Sc$_2$Hg$_3$Sb$_4$ (#215)
functional: DFT-PBEsol
unit cell volume: 279.5 Å³
number of atoms in the cell: 9

Mg$_2$Cd$_2$HgS$_5$ (#156)
functional: PET-OMat-S (machine-learned potential)
unit-cell volume (20 atoms): 501.7 Å³